First-principles data

Crystal  Space group  Method  Remark  K/μ  Longitudinal sound velocity [km/s]  Shear sound velocity [km/s]  vm [km/s]  Debye temperature θD [K]  Lower limit of lattice thermal conductivity [W/m-K]
Ca₂SnBiN  P4/mmm  DFT (r2SCAN)  metallic, and in good metals electrons carry most of the heat  1.83  4.19  2.36  2.62  274  0.61
Gd₃MgO  Pm-3m  DFT (r2SCAN)  metallic, and in good metals electrons carry most of the heat  1.68  4.06  2.34  2.60  270  0.59